Calculated properties

Calculations on triclinic BaHoFe<sub>4</sub>O<sub>7</sub> (P1, #1) with r2SCAN+U shifted to the HSE06 gap yield a long-wavelength limit of the optical refractive index n<sub>∞</sub> of 2.07, an ion-clamped dielectric constant of 4.29, a n at 589 nm of 2.28, a birefringence in the long-wavelength limit of 0.092, a birefringence at a wavelength of 589 nm of 0.393 and a photon energy at which the direct absorption coefficient reaches 1 μm⁻¹ of 2.22 eV.

Calculations on tetragonal Cs<sub>2</sub>MgH<sub>4</sub> (I4/mmm, #139) (temp. 300 K) with r²SCAN yield a median v<sub>g</sub> of heat-carrying phonons along the direction of lowest κ of 0.83 km s⁻¹ and a median relaxation time of heat-carrying phonons along the lowest-κ direction of 31 ps.

With HSE, we obtain for trigonal MgGeTeO<sub>6</sub> (P312, #149) a calculated band gap E<sub>g</sub> of 4.84 eV.

With r2SCAN+rVV10 and r2SCAN, we obtain for monoclinic Ag<sub>2</sub>HgSiTeSe<sub>3</sub> (Cm, #8) an average electronic dielectric constant of 9.49.